Simulation summary

Task: estimate the DFT (PBEsol) result for the (10-10) surface of Ca3IrAl3Si2 [P-62m] (5.9 Å film).
Answer: work function 3.28 eV

Task: estimate the r2SCAN meta-GGA result for the (132) surface of Pt6Cu5Ge [Cmmm].
Answer: work function 5.22 eV

Task: estimate the DFT-LDA result for the (110) surface of CoNiCu [P4mm] (6.9 Å film).
Answer: work function 5.10 eV

Task: estimate the r2SCAN meta-GGA result for the (110) surface of RuO2 [P42/mnm].
Answer: work function 5.68 eV
Measurements on RuO2 (P42/mnm) find a work function of 4.95 eV (uniformly oxidised above 600 C).

Task: estimate the r2SCAN meta-GGA result for the (201) surface of Mo2GaB2 [P4/mbm].
Answer: work function 4.50 eV

Task: estimate the r2SCAN meta-GGA result for the (101) surface of V4SiSb2 [I4/mcm] (10.5 Å film).
Answer: work function 4.29 eV

Q: What does r2SCAN meta-GGA give for the (110) surface of NaV3(PO4)3 [Ima2] (outermost layer Na, subsurface 2 O, O and 2 P)?
A: The work function is 5.51 eV.

Q: What does HSE06 hybrid DFT give for a film with its surfaces parallel to the (0001) planes of Nb4W3 (about 13 Å thick ({111} on the underlying cubic axes))?
A: The work function is 4.15 eV.

Q: What does r2SCAN meta-GGA give for the (11-20) surface of Yb3AuIn3Ge2 [P-62m] (outermost layer In, subsurface 2 Yb)?
A: The work function is 2.91 eV.

Q: What does r2SCAN meta-GGA give for the (100) surface of La5Ni2Al3 [Cmcm] (outermost layer La, subsurface Al)?
A: The work function is 2.46 eV.

Task: estimate the DFT (PBEsol) result for the (100) surface of RhGaO4 [I41md] (9.5 Å film).
Answer: work function 6.90 eV

Task: estimate the r2SCAN meta-GGA result for the (010) surface of Ag5F6 [C2/m] (14.6 Å film).
Answer: work function 5.73 eV

Q: What does r2SCAN meta-GGA give for the (100) surface of Sc5Si2Sb2 [Cmce]?
A: The work function is 4.43 eV.

Q: What does DFT (PBEsol) give for the (11-20) surface of Sc2SbS [R-3m] (9.5 Å film)?
A: The work function is 3.82 eV.

Q: What does r2SCAN meta-GGA give for the (010) surface of MnFeSi2 [P21] (outermost layer FeSi, subsurface MnSi)?
A: The work function is 4.40 eV.

Task: estimate the EV93 result for In substituting for Pt (next to 6 Se) in a sheet of Pt2SSe3 (1 in 12) (remark: doubtful).
Answer: work function 5.55 eV